Simulation summary

r2SCAN and HSE06 run on orthorhombic Cu2SrBaO4 (Amm2) finished: electronic dielectric constant = 4.27, ionic contribution to the dielectric constant = 8.99, refractive index = 2.07, birefringence Δn = 0.469, reflectivity below the band gap = 0.121, optical polarizability = 15.4 Å³ per formula unit
r²SCAN run on tetragonal RuMg2Sc3 (P4/mmm) finished: ⟨q_Bader⟩(Sc) = 1.16 e, ⟨q_Bader⟩(Mg) = -0.40 e, ⟨q_Bader⟩(Ru) = -2.68 e
r²SCAN run on orthorhombic CuNi2Ti (Pmmn), (001) surface plane, film thickness 13.1 Å finished: work function Φ = 4.29 eV
r²SCAN run on AlMoB MAB phase finished: relative increase in electrical resistivity with temperature at 300 K = 0.44 % per K, resistivity ρ at T = 77 K = 1.8 micro-ohm cm, electrical resistivity ρ at 300 K of a 8 nm wire oriented along the most favourable of the three axes = 24 micro-ohm cm, current-weighted MFP at 300 K = 12 nm, τ_Drude (300 K) = 23 fs, κel at 300 K from the Wiedemann–Franz relation = 34 W m-1 K-1
GGA-PBEsol run on hexagonal Bi5TiLa3 (P63/mcm), Ca dopant on a La site (Ca_La), 1/12 substitution finished: ΔE_sub = 0.57 eV
LDA run on BaPtWO6 (P312) finished: direction-averaged hole mass mh (harmonic mean) = 1.311 m0, Voigt–Reuss–Hill shear modulus = 34.31 GPa, VRH Young's modulus = 92.86 GPa, elastic stiffness c11 = 190.8 GPa, elastic stiffness c12 = 118.9 GPa
r2SCAN+rVV10 run on CdGe2Br6 (C2/m) finished: electron mass parallel to the b-axis = 0.28 m0, electron m* at 21° relative to [101] = 0.44 m0, electron m* at 3° relative to [10−1] = 2.3 m0
r²SCAN run on tetragonal Ru5Hf2SiB2 (P4/mbm) finished: E_form = -0.80 eV atom⁻¹